Computed values

When CrB-type scandium monosilicide is calculated with DFT-r2SCAN, the shear modulus is 76 GPa and the Young's modulus is 184 GPa.
When Cs2Cd2Po2S [C2/m, no. 12] is calculated with r²SCAN+rVV10 shifted to the HSE06 gap, the computed onset above band gap is 0.09 eV, the onset of direct absorption at 10 per μm is 2.43 eV, the direct absorption at 589 nm is 3.4 per μm and the efficiency of an ideal solar cell 0.5 μm thick by direct absorption is 23.9 %.